Calculated properties

tetragonal KMn6O12 (space group I4/m) by DFT-r2SCAN => density 4.53 g/cm³, energy above competing phases -9 meV/atom, cohesive energy 4.95 eV/atom
TaAg6Al2 (space group P4/nmm) by DFT-r2SCAN => formation energy -0.06 eV/atom